Calculated properties

HfPtSi (P21/m), neutral Pt interstitial, 36-atom cell by HISS → electronic DOS in a window of about ±0.4 eV centered on the Fermi energy 0.220 states/eV per atom
Fr2KMn2F7 (francium potassium manganese fluoride) (I4/mmm) by r²SCAN+U → energy above the ground-state hull 4 meV per atom, ρ 5.54 g/cc, formation energy per atom including spin-orbit coupling -2.979 eV atom⁻¹
Mg2Pb2SnS5 (magnesium lead tin sulfide) (R3m), +2.4% uniaxial strain along [0001] by GGA-PBEsol (remark: doubtful: the smearing may have much effect on the result; without LO-TO splitting) → maximum zone-center phonon frequency (no LO-TO splitting) 316 cm⁻¹
Sc-Ni-Ga compound ScNiGa2 (Cmcm), (021) face, Sc termination above Ga by r²SCAN → perpendicular relaxation of the outermost scandium atoms away from the slab's central plane -0.20 angstrom
Nb4B2SnS (P-6m2) by GGA-PBEsol → electronic DOS in a window of about ±0.2 eV centered on the Fermi energy 0.399 states/eV per atom, Hill-averaged shear modulus GH 105.6 GPa, modulus of elasticity (Hill average) 264.9 GPa, c11 291.9 GPa, c12 96.50 GPa, c13 139.2 GPa
Sn4As3Se (I4/mmm) by r²SCAN → transport spin polarization (negative if minority spins dominate) 0.00 %, smallest principal plasma frequency 5.67 eV, free-carrier plasma frequency along the direction where it is highest 6.24 eV, ρ × λ 15.6 10⁻¹⁶ Ω m², resistivity–mean free path product along the most favorable axis 14.8 10⁻¹⁶ Ω m², product of bulk resistivity and mean free path along the least favourable axis 16.0 10⁻¹⁶ Ω m²
CrSnSbO6 (P-31c) by r²SCAN+U → energy above the ground-state hull 56 meV per atom, ρ 6.49 g/cc, formation energy per atom including spin-orbit coupling -1.927 eV atom⁻¹
InGaAl2P4 (indium gallium aluminum phosphide) (Amm2) by r²SCAN → unit-cell edge length a 3.945 angstrom, b 7.904 angstrom, lattice constant c 11.14 angstrom, ρ 3.466 g/cc, avg. NN distance rNN 2.387 angstrom